Calculated properties

Q: What does r2SCAN give for a Mn atom occupying a Ni lattice site (site 3 of 3) in hexagonal WNi$_7$ (P$\bar{6}$m2) (1 of 21 replaced) (remark: doubtful: the cells may be in different spin or electronic states, so their differences needn't come from the stated change)?
A: The change in volume per atom is 1.398 %.